CoPt4Zn (P4/mmm); DFT (r2SCAN); hull distance 17 meV per atom; cohesive energy of the solid 5.11 eV/atom; DOS at EF 0.59 per eV per atom; bare Sommerfeld coefficient 8.40 mJ/(mol K²); ρ_calc 17.56 g/cm3; formation energy with SOC -0.262 eV/atom
PdRh2S4 (Fd-3m); DFT (r2SCAN); hull distance 46 meV per atom; cohesive energy of the solid 4.36 eV/atom; DOS at EF 0.63 per eV per atom; bare Sommerfeld coefficient 10.43 mJ/(mol K²); ρ_calc 6.02 g/cm3
Fe2InY (Pmma); DFT (r2SCAN); hull distance 82 meV per atom; cohesive energy of the solid 4.19 eV/atom; DOS at EF 0.61 per eV per atom; bare Sommerfeld coefficient 5.80 mJ/(mol K²); ρ_calc 6.96 g/cm3
C2NiSc4 (Cmcm); DFT (r2SCAN); hull distance 108 meV per atom; cohesive energy of the solid 5.61 eV/atom; DOS at EF 0.55 per eV per atom; bare Sommerfeld coefficient 9.10 mJ/(mol K²); ρ_calc 3.99 g/cm3
Co2GeSc6 (Immm); DFT (r2SCAN); hull distance 42 meV per atom; cohesive energy of the solid 4.53 eV/atom; DOS at EF 0.47 per eV per atom; bare Sommerfeld coefficient 9.90 mJ/(mol K²); ρ_calc 4.42 g/cm3
Sr2La2MgRu3O12 (P1); DFT (r2SCAN); hull distance 4 meV per atom; cohesive energy of the solid 5.77 eV/atom; DOS at EF 0.06 per eV per atom; bare Sommerfeld coefficient 2.8 mJ/(mol K²); ρ_calc 6.59 g/cm3
GaMgZn4 (F-43m); DFT (r2SCAN); hull distance 87 meV per atom; cohesive energy of the solid 1.74 eV/atom; DOS at EF 0.29 per eV per atom; bare Sommerfeld coefficient 4.02 mJ/(mol K²); ρ_calc 6.11 g/cm3
CoNi9Zn2 (P4/mmm); DFT (r2SCAN); hull distance 11 meV per atom; cohesive energy of the solid 4.21 eV/atom; DOS at EF 0.62 per eV per atom; bare Sommerfeld coefficient 17.6 mJ/(mol K²); ρ_calc 9.13 g/cm3
AlRu4Ti3 (I4/mmm); DFT (r2SCAN); hull distance 0.0 meV per atom; cohesive energy of the solid 6.22 eV/atom; DOS at EF 0.33 per eV per atom; bare Sommerfeld coefficient 6.24 mJ/(mol K²); ρ_calc 8.45 g/cm3
Mn2NiZn9 (P-1); DFT (r2SCAN); hull distance 70 meV per atom; cohesive energy of the solid 2.10 eV/atom; DOS at EF 0.31 per eV per atom; bare Sommerfeld coefficient 8.6 mJ/(mol K²); ρ_calc 7.69 g/cm3
AlLa2Zn2 (Cmmm); DFT (r2SCAN); hull distance 47 meV per atom; cohesive energy of the solid 3.26 eV/atom; DOS at EF 0.94 per eV per atom; bare Sommerfeld coefficient 11.05 mJ/(mol K²); ρ_calc 5.92 g/cm3
Ag2Zn (I4/mmm); DFT (r2SCAN); hull distance 14 meV per atom; cohesive energy of the solid 2.43 eV/atom; DOS at EF 0.25 per eV per atom; bare Sommerfeld coefficient 1.80 mJ/(mol K²); ρ_calc 9.68 g/cm3